Calculated properties

CuI₂Na₄O₂ [Ibam] / r2SCAN / volumetric mass density: 3.42 g/cm³ / cohesive energy (E_coh): 3.11 eV atom⁻¹
AcLaMo₂N₆ [R3] / r2SCAN+D4 / volumetric mass density: 8.01 g/cm³ / energy relative to competing phases: -16 meV atom⁻¹